Calculated properties

| formula | symmetry | case | functional | remark | result |
|---|---|---|---|---|---|
| ZnFe9Ge2 | I4/mmm | - | r²SCAN | - | magnitude of the Ge quadrupole coupling constant 2.89 MHz; highest nuclear quadrupole resonance frequency of germanium 0.482 MHz |
| HgRb6S4 | P6_3mc | - | r²SCAN+rVV10 and r²SCAN | - | position of the strongest infrared absorption band 156 1/cm; absolute infrared intensity of the most intense band 692 km/mol; total IR intensity 1997 km/mol; frequency of the highest polar LO mode 249 1/cm |
| SnGaHf4N2 | P-6m2 | - | r²SCAN | - | 5s-projected electron count per Sn site in the occupied bands 1.3; band center ε_5s − EF of occupied Sn states -8.27 eV; 5p-projected electron count per Sn site in the occupied bands 2.7; band center ε_5p − EF of occupied Sn states -4.00 eV; 2p-projected electron count per N site in the occupied bands 4.0; band center ε_2p − EF of occupied N states -6.03 eV |
| AlTl2AgF6 | Fm-3m | - | HSE06+BSE | - | binding energy Eb of the lowest-energy direct exciton 1.921 eV; refractive index n at 589 nm with electron-hole interaction 1.866 |
| ZnAl2Se4 | I-4 | N on Se's site, in the growth that favours it most | r²SCAN with HSE06 band edges | - | formation energy in the +1 charge state with the Fermi level at the valence band maximum 2.78 eV; formation energy in the 0 charge state with the Fermi level at the valence band maximum 2.85 eV; formation energy in the -1 charge state with the Fermi level at the valence band maximum 3.71 eV |
| 3R-copper aluminum oxide | - | negative charge carriers (e⁻) | r²SCAN + SOC | - | peak τ-scaled power factor σS²/τ at 600 K under the constraint abs(S) ≥ 100 μV K⁻¹ 13 ×10¹⁰ W/(m K² s) |
| PtHf2S6 | P-3m1 | +1% uniaxial strain along [11-20] | rVV10 | without LO-TO splitting | top zone-centre optical mode 321 1/cm |
| IrCo2 | P-6m2 | - | PET-OMat-S (machine-learned potential) | not the ground state | K0 196 GPa |
| PdTiAs | P-62m | - | r²SCAN | - | formation energy per atom -0.79 eV atom⁻¹ |
| cubic AlP(111)B grown on tetragonal TeO2(110), lattice match 2 | - | - | r²SCAN+rVV10 with HSE06 band edges | - | valence band discontinuity ΔEv (positive if higher in AlP) 1.58 eV; conduction band discontinuity ΔEc (positive if higher in AlP) -0.281 eV |
| chlorotrifluoromethane (CClF3) | Cmc2_1 | at 1.5 GPa | HSE06+D3 | - | calculated minimum direct energy gap 8.784 eV |
| BaPb2Te3 | P-3m1 | -1% biaxial strain in the (0001) plane | rMS-RPBEl | - | hole effective mass (harmonic mean over directions) 0.314 m₀; elastic strain energy 1.250 meV atom⁻¹; half-trace of the in-plane stress tensor (compression negative) -0.492 GPa |